[r²SCAN] pre-perovskite PbTiO3 in I4/m: magnetic moment per formula unit = 0.00 μB
[r²SCAN] Be2YB2 in I4/mmm, #139: net moment = 0.00 μB per formula unit
[r2SCAN+rVV10] CeNa2SbTe4 in P2/m, #10: net magnetic moment = 1.00 μB per formula unit
[r²SCAN] AlBe2Ir in Fm-3m, #225: total spin moment = 0.00 μB/formula unit
[WC] Cr2CoGe in F-43m (remark: doubtful): total spin moment = 1.04 μB per formula unit
[HSE06] Ni3S4 in Fd-3m, #227: total spin moment = 0.00 μB per formula unit
[PBEsol] Fe8Zr2Si3Ge in Amm2, #38 (remark: another spin order may be lower): net magnetic moment per formula unit = 6.38 μB
[r²SCAN] SrRa2I6 in Immm, #71: magnetic moment per formula unit = 0.00 μB
[HSE06] Be2MgO3 in Cmc21, #36: net moment per formula unit = 0.00 μB
[r²SCAN] Sn4Mn6LuGe2 in P6/mmm, #191: magnetic moment = 0.00 μB/formula unit
[r²SCAN] UCdPbO6 in P312, #149: net magnetic moment per formula unit = 0.00 μB
[PBE] HfFe2SrO6 in R32, #155 (remark: not the ground state): magnetic moment = 6.07 μB/formula unit
[r²SCAN] RuAgO4 in I41/a, #88: magnetic moment = 0.00 μB per formula unit
[HSE06] Ga3GeCN3 in Pm, #6: net magnetic moment = 0.00 μB/formula unit
[PBEsol] trirutile CoSb2O6 (remark: other calculations of this phase find no net moment): total magnetic moment per formula unit = 3.06 μB
[r2SCAN+U] Cr3O4 in I41/amd, #141 (remark: the magnetic order is undecided): total spin moment = 0.00 μB/formula unit
[rev-vdW-DF2] NiCu3O4 in Fmmm, #69 (remark: another spin order may be lower): net magnetic moment per formula unit = 0.62 μB
[LAK] CoCuSr2O6 in P4/mmm, #123 (remark: another spin order may be lower): total spin moment = 3.05 μB per formula unit
[r²SCAN] TiFe2Ni4Zn2Al3 in P-3m1 (remark: the magnetic order is undecided): net magnetic moment = 3.77 μB per formula unit
[HSE06] Zn4Ta2O9 in P-3c1: net magnetic moment = 0.00 μB per formula unit
[r²SCAN] Na3LiC4O8 in P1, #1: total spin moment = 0.00 μB/formula unit
[PBEsol+SOC] RuSrBa2S6 in R-3, #148 (remark: another spin order may be lower): magnetic moment = 2.77 μB per formula unit
[PBE] PdNi in Pm-3m, #221 (remark: another spin order may be lower): magnetic moment = 1.03 μB per formula unit
[HSE06+D3] SnZrO3 in R-3, #148: magnetic moment per formula unit = 0.00 μB
[r2SCAN+D4] GeBr2Cl in C2/m: net moment per formula unit = 0.00 μB
[r²SCAN] Re3VTa2 in P63/mmc, #194: net magnetic moment = 0.00 μB per formula unit
[PBEsol] Al4CoPt5 in P4/mmm, #123 (remark: another spin order may be lower): total magnetic moment per formula unit = 1.87 μB
[r²SCAN] K2NiF4-type FeSr2O4 (remark: the magnetic order is undecided): net magnetic moment = 3.83 μB/formula unit
[r2SCAN+U] Ti2LuLaO7 in P21, #4: net moment = 0.00 μB per formula unit
[PBE] CuNiMn2Sb2 in R3m, #160: magnetic moment = 8.73 μB/formula unit
[PBE+U] Co3BiF12 in Im-3m, #229 (remark: another spin order may be lower): total magnetic moment per formula unit = 4.0 μB
[r²SCAN] BeNa3F5 in P-43m, #215: magnetic moment = 0.00 μB/formula unit